Calculated properties

Calculations on TiAuSn (space group P63mc) with r²SCAN yield a unit cell volume (6 atoms) of 118.0 Å³.

With rVV10, we obtain for GaAs (gallium monoarsenide) (space group P4/nmm) a unit cell volume (4 atoms) of 89.04 Å³.